Cd3O2S (Cc) | DFT (r2SCAN) (remark: signs depend on the cell's orientation) | piezoelectric strain coefficient (d31) 7.6 pC/N | piezoelectric strain coefficient (d32) 8.2 pC/N | piezoelectric strain coefficient (d33) -16.5 pC/N | piezoelectric strain coefficient (d35) -4.5 pC/N
defect chalcopyrite ZnGa₂S₄ (I-4, No. 82) | DFT (r2SCAN) (remark: signs depend on the cell's orientation) | piezoelectric strain coefficient (d14) 2.5 pC/N | piezoelectric strain coefficient (d15) 0.2 pC/N | piezoelectric strain coefficient (d31) -0.1 pC/N | piezoelectric strain coefficient (d36) 3.5 pC/N